Simulation summary

Task: estimate the r2SCAN meta-GGA result for AsMnPdPt<sub>4</sub> (space group P4/mmm).
Answer: Mn atomic magnetic moment μ(Mn) 4.21 Bohr magnetons, Pd atomic magnetic moment μ(Pd) 0.14 Bohr magnetons and Pt atomic magnetic moment μ(Pt) 0.08 Bohr magnetons

Task: estimate the r2SCAN meta-GGA result for AlGa<sub>2</sub>Zr<sub>5</sub> (space group I4/mcm).
Answer: Ga atomic magnetic moment μ(Ga) -0.04 Bohr magnetons and Al atomic magnetic moment μ(Al) -0.05 Bohr magnetons

Task: estimate the r2SCAN meta-GGA result for CsH<sub>6</sub>MnRb<sub>2</sub> (space group Fm-3m).
Answer: Mn atomic magnetic moment μ(Mn) 1.76 Bohr magnetons

Q: What does r2SCAN meta-GGA give for C<sub>2</sub>CaFeMn (space group I-4m2)?
A: The Mn atomic magnetic moment μ(Mn) is 1.82 Bohr magnetons, the Fe atomic magnetic moment μ(Fe) is 0.81 Bohr magnetons and the C atomic magnetic moment μ(C) is -0.11 Bohr magnetons.